When a self-trapped electron in orthorhombic CdMg$_2$S$_3$ [Fdd2] is calculated with r2SCAN meta-GGA (remark: no self-trapped carrier was found), the self-trapping energy is 0.00 eV. We ran r2SCAN meta-GGA on a self-trapped electron in orthorhombic B$_4$HoMo [Pbam] (remark: no self-trapped carrier was found) and found that its self-trapping energy is 0.00 eV. We ran r2SCAN+rVV10 on a self-trapped hole in α-titanium nitride bromide (remark: no self-trapped carrier was found) and found that its self-trapping energy is 0.00 eV. We ran r2SCAN meta-GGA on a self-trapped hole in Ca9CdO10 [C2/m] and found that its self-trapping energy is 0.51 eV, its energy level above the valence band maximum is 1.24 eV and its lattice deformation energy is 0.73 eV. We ran r2SCAN+rVV10 on a self-trapped electron in monoclinic C$_4$H$_6$N$_8$S$_2$ [P2$_1$/c] and found that its self-trapping energy is 1.28 eV, its level position below the CBM is 2.53 eV, its lattice deformation energy is 1.25 eV and its hopping activation energy E$_a$ is 0.60 eV. We ran r2SCAN+rVV10 on a self-trapped electron in antifluorite potassium hexachloroplatinate [Fm$\bar{3}$m] and found that its self-trapping energy is 0.26 eV, its level position below the CBM is 1.20 eV and its lattice deformation energy is 0.94 eV. When a self-trapped electron in Ag2CdGeTe2Se2 [C2] is calculated with r2SCAN+rVV10 (remark: no self-trapped carrier was found), the self-trapping energy is 0.00 eV. We ran r2SCAN+rVV10 on a self-trapped hole in RbAgSe4 [P212121] (remark: no self-trapped carrier was found) and found that its self-trapping energy is 0.00 eV. We ran r2SCAN meta-GGA on a self-trapped hole in cubic MgS$_4$Zn$_3$ [P$\bar{4}$3m] (remark: no self-trapped carrier was found) and found that its self-trapping energy is 0.00 eV. When a self-trapped electron in r-BS [R-3m] is calculated with r2SCAN+rVV10 (remark: no self-trapped carrier was found), the self-trapping energy is 0.00 eV. When a self-trapped hole in triclinic barium zinc pyrophosphate [P$\bar{1}$] is calculated with r2SCAN meta-GGA, the self-trapping energy is 0.73 eV, the energy level above the valence band maximum is 2.14 eV and the lattice deformation energy is 1.41 eV. When a self-trapped electron in Li5TaO5 [C2/m] is calculated with r2SCAN meta-GGA, the self-trapping energy is 0.42 eV, the level position below the CBM is 1.05 eV and the lattice deformation energy is 0.63 eV. We ran r2SCAN+rVV10 on a self-trapped electron in sulvanite-type copper tantalum telluride (remark: no self-trapped carrier was found) and found that its self-trapping energy is 0.00 eV. When a self-trapped hole in alpha-PbO2-type tin dioxide is calculated with r2SCAN meta-GGA, the self-trapping energy is 0.66 eV, the energy level above the valence band maximum is 1.79 eV and the lattice deformation energy is 1.13 eV. We ran r2SCAN meta-GGA on a self-trapped hole in monoclinic lanthanum zirconate [C2/m] and found that its self-trapping energy is 0.74 eV, its energy level above the valence band maximum is 2.04 eV and its lattice deformation energy is 1.30 eV. We ran r2SCAN meta-GGA on a self-trapped electron in wollastonite (calcium metasilicate) [P$\bar{1}$] (remark: no self-trapped carrier was found) and found that its self-trapping energy is 0.00 eV. We ran r2SCAN meta-GGA on a self-trapped electron in monoclinic barium orthogermanate [P2$_1$/c] and found that its self-trapping energy is 0.62 eV, its level position below the CBM is 2.88 eV, its lattice deformation energy is 2.26 eV and its hopping activation energy E$_a$ is 0.62 eV. We ran r2SCAN+rVV10 on a self-trapped hole in BaYCuTe3 [Cmcm] (remark: no self-trapped carrier was found) and found that its self-trapping energy is 0.00 eV.